Calculated properties

ScZrSnC (P-3m1)
functional: r²SCAN
CIELAB lightness L*: 78
CIELAB a*: -4
CIE 1976 b* coordinate: 8
CIELAB chroma C*: 8

P63/mmc WS2(0001) on P63/mmc BN(0001)
functional: r2SCAN+rVV10 with HSE06 band edges
E$_v$(WS$_2$) - E$_v$(BN): 1.10 eV
E$_c$(WS$_2$) - E$_c$(BN): -2.92 eV

SnGa$_8$Zn$_6$ (R$\bar{3}$)
functional: r²SCAN
ε$_2$ at 3 eV excluding the intraband (Drude) term: 8.7
ε$_2$ at 5 eV excluding the intraband (Drude) term: 1.9

Ca$_2$CdSbBi (Cmc2$_1$), (100) facet, d$_{slab}$ = 7.0 Å
functional: HSE
remark: doubtful: it includes the strain energy of another functional's geometry
surface energy γ: 0.8 J/m²

Ni6AlSi (P4/mmm)
functional: r²SCAN
E$_f$: -0.4 eV atom⁻¹

Re$_6$W$_2$B (P$\bar{3}$m1)
functional: r²SCAN
volumetric mass density: 19.58 g/cm^3
formation energy with respect to competing phases: 210 meV atom⁻¹
cohesive energy (E$_{coh}$): 7.30 eV atom⁻¹
DOS at the Fermi level: 0.81 per eV per atom

NaZnF4 (P21/c)
functional: r²SCAN
cell volume per atom: 13 Å³/atom

Pt$_3$Ni$_5$ (P4/mmm)
functional: r²SCAN
magnetization: 0.58 T
spin polarization of the density of states at the Fermi level: -66 %

ZrSrSO$_6$ (P312), strained +2.4% in shear between [11$\bar{2}$0] and [0001]
functional: r²SCAN
lowest ω$_{opt}$(Γ) (< 0 if imaginary): 51.88 1/cm
average high-frequency dielectric constant: 3.475
long-wavelength refractive index n$_∞$ averaged over polarisation directions: 1.864

CrCaP$_2$O$_7$ (P$\bar{1}$)
functional: HSE
calculated minimum direct band gap: 4.19 eV

R-3c GaBO3(10-14) on Pmmm KAuO2(011)
functional: r2SCAN+rVV10 with HSE06 band edges
E$_v$(GaBO$_3$) - E$_v$(KAuO$_2$): -2.29 eV
E$_c$(GaBO$_3$) - E$_c$(KAuO$_2$): 1.12 eV

Lu$_2$WO$_6$ (100) on a BiGaO$_3$ (001) substrate
functional: r2SCAN+rVV10 with HSE06 band edges
E$_v$(Lu$_2$WO$_6$) - E$_v$(BiGaO$_3$): -1.16 eV
E$_c$(Lu$_2$WO$_6$) - E$_c$(BiGaO$_3$): 0.64 eV